Formula & Space group & Case & Functional & Result \\
\hline
half-Heusler MgNiSb & F-43m & - & LDA & density of states N(E) averaged over approximately E$_F$ ± 0.4 eV 0.450 states/eV per atom \\
Pd$_6$P & P2$_1$/c, #14 & - & r2SCAN & electron occupation of the 4d subshell per palladium atom 9.3; normalized first moment of the occupied Pd 4d projected density of states about E$_F$ -2.72 eV; electron occupation of the 3p subshell per phosphorus atom 3.2; normalized first moment of the occupied P 3p projected density of states about E$_F$ -6.03 eV \\
ZrRuI$_6$ & P31m, #157 & - & r2SCAN+rVV10 & volume per atom 36.0 Å^3/atom \\
ordered Cd$_{0.5}$Zn$_{0.5}$Te & I-42d, #122 & Al$_{\mathrm{Zn}}$, defect formation energy minimized over growth conditions & r2SCAN+rVV10 with HSE06 band edges & formation energy in the +1 charge state with the Fermi level at the valence band maximum -0.94 eV; formation energy in the 0 charge state with the Fermi level at the valence band maximum 0.93 eV; formation energy in the -1 charge state with the Fermi level at the valence band maximum 3.42 eV \\
Y$_3$Co$_3$In & Cmcm, #63 & - & r2SCAN & V$_{zz}$ at the In nucleus 13.6 ×10²¹ V/m²; (V$_{xx}$ − V$_{yy}$)/V$_{zz}$ at the In site 0.39; magnitude of C$_Q$(In) 255 MHz; highest zero-field quadrupole resonance frequency of the In nuclei 41.9 MHz \\
YCuTe$_2$ & P3m1, #156 & V$_{\mathrm{Cu}}$ & HSE06 & acceptor ionization energy (0/−) 0.02 eV; (0/−) defect level below the bottom of the conduction band 1.10 eV \\
MgNiFe4O8 & C2/m, no. 12 & - & r2SCAN+U & highest lattice vibrational frequency 711 1/cm; phonon band centre 372 1/cm; Debye characteristic temperature from the first moment of the phonon spectrum 713 K; largest phonon band gap 10 1/cm; zero-point energy correction 69.1 meV atom⁻¹; specific heat c$_v$ at 298 K 0.609 J g⁻¹ K⁻¹ \\
A15 Nb$_3$Au(111)/Mn5Si3-type Ti$_5$Si$_3$(0001) junction & - & - & r2SCAN+rVV10 & interfacial work of separation 4.45 J m⁻²; shortest nearest-neighbour distance across the interface 2.51 Å; contact potential V$_c$ -0.41 eV \\